Simulation summary

r²SCAN+rVV10 gives CsBr (cesium bromide) (space group F-43m, No. 216) a magnetic moment of 0.00 μB per formula unit.
r²SCAN predicts that Sr<sub>2</sub>RuIr<sub>3</sub> (space group R-3m, No. 166) has a magnetic moment of 2.0 μB per formula unit.
GGA-PBE predicts that CoPtNi (space group Imm2, No. 44) has a magnetic moment of 2.83 μB per formula unit.
r²SCAN+rVV10 gives CuMnF4 (space group I4/mcm) a magnetic moment of 4.00 μB per formula unit.